Computed values

| formula | symmetry | theory | shear modulus [GPa] | Young's modulus [GPa] | Poisson ratio | density [g/cm³] | hydrostatic bulk modulus [GPa] | universal anisotropy index |
|---|---|---|---|---|---|---|---|---|
| YSc₂Se (yttrium scandium selenide) | Cmcm | r²SCAN | 47.1 | 115 | 0.22 | 4.62 | 68.6 | 0.32 |
| La2CoIr3Ge4 | P-4m2 | r²SCAN | 38.1 | 105 | 0.38 | 10.8 | 146 | 1.2 |